First-principles data

Compound, Space group, Case, Method, Result, observed
potassium silicide, "P-43n, No. 218", for T = 300 K, DFT-r2SCAN, phononic part of the thermal conductivity 0.68 W/mK; phonon thermal conductivity of the isotopically pure crystal 0.68 W/mK; lattice thermal conductivity at a grain size of 100 nm 0.57 W/mK; thermal diffusivity of the lattice 0.56 mm²/s; CV 1.22 MJ/(m³ K); specific-heat-weighted anharmonic phonon linewidth in percent of frequency 3.6, -
EuPSe3, P21/c, at 300 K, r²SCAN+rVV10, "κL,a 1.1 W/mK; lattice thermal conductivity κl in the b direction 1.1 W/mK; κL,c 1.3 W/mK", -
BiMnSe2I, "C2/m, No. 12", for T = 300 K, r²SCAN+rVV10, "κL,a 0.77 W/mK; lattice thermal conductivity κl in the b direction 1.4 W/mK; κL,c 0.76 W/mK", -
SrCrF4, "I4/mcm, No. 140", for T = 300 K, r²SCAN+U, "κL,a 3.8 W/mK; lattice thermal conductivity κl in the b direction 3.8 W/mK; κL,c 4.1 W/mK", -
CrSiF6, P-1, at 300 K, r²SCAN+U, "κL,a 4.1 W/mK; lattice thermal conductivity κl in the b direction 3.5 W/mK; κL,c 5.7 W/mK", -
SrNi(SO4)2, "R-3, No. 148", for T = 300 K, r²SCAN+U, phononic part of the thermal conductivity 2.5 W/mK; phonon thermal conductivity of the isotopically pure crystal 2.5 W/mK; lattice thermal conductivity at a grain size of 100 nm 2.1 W/mK; thermal diffusivity of the lattice 1.1 mm²/s; CV 2.35 MJ/(m³ K); specific-heat-weighted anharmonic phonon linewidth in percent of frequency 2.5, -
Si2BP, "I-42d, No. 122", for T = 600 K, DFT-r2SCAN, phononic part of the thermal conductivity 69 W/mK; phonon thermal conductivity of the isotopically pure crystal 71 W/mK; lattice thermal conductivity at a grain size of 100 nm 28 W/mK; thermal diffusivity of the lattice 28 mm²/s; CV 2.46 MJ/(m³ K); specific-heat-weighted anharmonic phonon linewidth in percent of frequency 0.52, -
MgTa2S4, "Imm2, No. 44", for T = 600 K, DFT-r2SCAN, "κL,a 9.5 W/mK; lattice thermal conductivity κl in the b direction 2.8 W/mK; κL,c 8.8 W/mK", -
CaInAlS4, "Cmcm, No. 63", for T = 300 K, DFT-r2SCAN, phononic part of the thermal conductivity 4.9 W/mK; phonon thermal conductivity of the isotopically pure crystal 4.9 W/mK; lattice thermal conductivity at a grain size of 100 nm 3.3 W/mK; thermal diffusivity of the lattice 3.2 mm²/s; CV 1.52 MJ/(m³ K); specific-heat-weighted anharmonic phonon linewidth in percent of frequency 1.9, -
ScSiSe3, "R-3, No. 148", for T = 600 K, r²SCAN+rVV10, "κL,a 5.2 W/mK; lattice thermal conductivity κl in the b direction 5.2 W/mK; κL,c 0.85 W/mK", -
YbBi2O4I, "P4/mmm, No. 123", for T = 600 K, DFT-r2SCAN, "κL,a 3.9 W/mK; lattice thermal conductivity κl in the b direction 3.9 W/mK; κL,c 0.82 W/mK", -
terbium disulfide, "P21/c, No. 14", for T = 600 K, DFT-r2SCAN, "κL,a 1.4 W/mK; lattice thermal conductivity κl in the b direction 1.6 W/mK; κL,c 1.5 W/mK", -
In2TeSe2, "I41md, No. 109", for T = 300 K, r²SCAN+rVV10, phononic part of the thermal conductivity 1.3 W/mK; phonon thermal conductivity of the isotopically pure crystal 1.3 W/mK; lattice thermal conductivity at a grain size of 100 nm 0.79 W/mK; thermal diffusivity of the lattice 1.1 mm²/s; CV 1.18 MJ/(m³ K); specific-heat-weighted anharmonic phonon linewidth in percent of frequency 2.0, -
Al2SeO6, Pnnm, at 300 K, DFT-r2SCAN, phononic part of the thermal conductivity 27 W/mK; phonon thermal conductivity of the isotopically pure crystal 28 W/mK; lattice thermal conductivity at a grain size of 100 nm 15 W/mK; thermal diffusivity of the lattice 9.6 mm²/s; CV 2.82 MJ/(m³ K); specific-heat-weighted anharmonic phonon linewidth in percent of frequency 0.75, -
ordered Hf0.5Zr0.5O2, "I41/a, No. 88", for T = 300 K, DFT-r2SCAN, "κL,a 3.5 W/mK; lattice thermal conductivity κl in the b direction 3.5 W/mK; κL,c 2.9 W/mK", -
CaV2O5, "Pmmn, No. 59", for T = 300 K, r²SCAN+U, "κL,a 8.2 W/mK; lattice thermal conductivity κl in the b direction 6.6 W/mK; κL,c 4.4 W/mK", -
ytterbium tantalate, "P2/c, No. 13", for T = 300 K, DFT-r2SCAN, phononic part of the thermal conductivity 6.2 W/mK; phonon thermal conductivity of the isotopically pure crystal 6.2 W/mK; lattice thermal conductivity at a grain size of 100 nm 4.4 W/mK; thermal diffusivity of the lattice 2.3 mm²/s; CV 2.66 MJ/(m³ K); specific-heat-weighted anharmonic phonon linewidth in percent of frequency 2.0, -
ScTaO4, P21/c, at 600 K, DFT-r2SCAN, phononic part of the thermal conductivity 4.5 W/mK; phonon thermal conductivity of the isotopically pure crystal 4.5 W/mK; lattice thermal conductivity at a grain size of 100 nm 3.8 W/mK; thermal diffusivity of the lattice 1.4 mm²/s; CV 3.22 MJ/(m³ K); specific-heat-weighted anharmonic phonon linewidth in percent of frequency 5.2, -
gallium(III) phosphide, "P42/mnm, No. 136", for T = 300 K, DFT-r2SCAN, phononic part of the thermal conductivity 54 W/mK; phonon thermal conductivity of the isotopically pure crystal 56 W/mK; lattice thermal conductivity at a grain size of 100 nm 14 W/mK; thermal diffusivity of the lattice 31 mm²/s; CV 1.70 MJ/(m³ K); specific-heat-weighted anharmonic phonon linewidth in percent of frequency 0.69, "GaP (F-43m): thermal conductivity 110 W/(m K) (298 K, undoped)"
orthorhombic Eu2TiO5, -, for T = 600 K, DFT-r2SCAN, "κL,a 2.5 W/mK; lattice thermal conductivity κl in the b direction 4.7 W/mK; κL,c 2.3 W/mK", -
ordered Sn0.5Ge0.5Se, "Pmc21, No. 26", for T = 300 K, r²SCAN+rVV10, phononic part of the thermal conductivity 2.0 W/mK; phonon thermal conductivity of the isotopically pure crystal 2.0 W/mK; lattice thermal conductivity at a grain size of 100 nm 1.5 W/mK; thermal diffusivity of the lattice 1.2 mm²/s; CV 1.58 MJ/(m³ K); specific-heat-weighted anharmonic phonon linewidth in percent of frequency 1.8, -
half-Heusler ZrNiGe, F-43m, at 300 K, DFT-r2SCAN, phononic part of the thermal conductivity 20 W/mK; phonon thermal conductivity of the isotopically pure crystal 24 W/mK; lattice thermal conductivity at a grain size of 100 nm 13 W/mK; thermal diffusivity of the lattice 8.8 mm²/s; CV 2.29 MJ/(m³ K); specific-heat-weighted anharmonic phonon linewidth in percent of frequency 0.43, -
Ba3LaIrO6, R-3c, at 300 K, DFT-r2SCAN, "κL,a 3.6 W/mK; lattice thermal conductivity κl in the b direction 3.6 W/mK; κL,c 5.4 W/mK", -
LaSiP3, "P21/c, No. 14", for T = 600 K, DFT-r2SCAN, phononic part of the thermal conductivity 2.1 W/mK; phonon thermal conductivity of the isotopically pure crystal 2.1 W/mK; lattice thermal conductivity at a grain size of 100 nm 1.5 W/mK; thermal diffusivity of the lattice 1.2 mm²/s; CV 1.80 MJ/(m³ K); specific-heat-weighted anharmonic phonon linewidth in percent of frequency 2.5, -